DFT results

Electron transport in orthorhombic potassium cyanide (Pmmn, No. 59) was studied in r2SCAN + spin-orbit coupling, where its highest power factor normalised by the relaxation time at 300 K with a Seebeck coefficient of magnitude no less than 100 microvolts per K equals 6.5 ×10¹⁰ W/(m K² s).
Within DFT (r2SCAN), trigonal NbVC (P3m1, No. 156) is found to have a C_abs/V of a small sphere in water (400–700 nm) of 10 μm²/μm³ and a C_abs/V of a small sphere in water (700–1350 nm) of 4.2 μm²/μm³.
Within DFT (r2SCAN), monoclinic NiCu2Al2 (C2/c, No. 15) is found to have a dip position in the reflection spectrum of 620 nm and a dip reflectance of 44 %.
Ti4CO (I41md) was studied in DFT (r2SCAN), where its C_abs/V of a small sphere in water (400–700 nm) equals 15 μm²/μm³ and its C_abs/V of a small sphere in water (700–1350 nm) equals 6.0 μm²/μm³.
tetragonal K2LiAg3V2O8 (P-4, No. 81) (+2% (001) biaxial strain) was studied in hybrid DFT (HSE06), where its calculated energy gap equals 3.0 eV.
hexagonal Zr5Al3N (P63/mcm, No. 193) was studied in DFT (r2SCAN), where its V/N equals 18 Å³/atom.
Within DFT-PBEsol, hexagonal SrSiTeO6 (P-6c2, No. 188) is found to have a V/N of 13 Å³/atom.
tetragonal Hf3Se2 (I4/mmm, No. 139) (without spin polarization) was studied in r2SCAN+rVV10, where its calculated density equals 10.91 g/cm3, its cohesion energy equals 6.18 eV per atom and its density of states at the Fermi level equals 0.30 per eV per atom.